TiNbO3N (Imm2) by r²SCAN => volume of the conventional unit cell 147.1 Å³, number of formula units Z 2
Ca3TaO6 (C2/m, monoclinic) by GGA-PBEsol => volume of the conventional unit cell (Z = 2) 269.5 Å³, volume per atom 13.47 Å³
ScGaN2 (C2/m, monoclinic) by PET-MAD-S 1.6 (machine-learned potential) => volume of the conventional unit cell 166.8 Å³, number of formula units Z 4, volume per atom 10.42 Å³
RhCu5 (P-3m1, trigonal) by r²SCAN => volume of the conventional unit cell (Z = 1) 72.07 Å³
Nb3B2 (P4/mbm) by PET-OMat-S (machine-learned potential) => volume of the conventional unit cell 128.8 Å³, number of atoms in the cell 10, volume per atom 12.88 Å³
LuAlH4F2 (I4/mmm) by PBEsol+D3(BJ) => volume of the conventional unit cell (Z = 2) 220.5 Å³, volume per atom 13.78 Å³
Cs2AlGaC4O12 (P-1, triclinic) by r²SCAN => volume of the conventional unit cell 268.3 Å³, number of formula units Z 1
AuCu3-type YSn3 by r²SCAN => volume of the conventional unit cell (4 atoms) 103.6 Å³